Li2InAlSe4 (I-4) was studied in vdW-DF2, where its unit cell volume equals 428.9 Å³ and its number of atoms in the cell equals 16.
TiPtS4 (I41md) was studied in r2SCAN meta-GGA, where its unit cell volume equals 457.6 Å³ and its number of formula units Z equals 4.